Simulation summary

crystal & symmetry & theory & result \\
\hline
pure Pd₂Sn & - & r²SCAN & volume change vs. the unreacted elements -12.2 %; ΔH_f -167.4 kJ/mol; E(compound) − E(competing phases) -7.5 kJ/mol; E 68.7 GPa; K 144 GPa; shear modulus G 24 GPa \\
rhombohedral ZnY₃PO₃F₂ & R3̄m & r²SCAN, harmonic & r2SCAN ratio of the top to the bottom of the first phonon gap (1 if gapless) 1; zero-point vibrational energy (ZPVE) from the r2SCAN meta-GGA 52.0 meV per atom; S_vib(298 K, r2SCAN) 228 J/(mol K) \\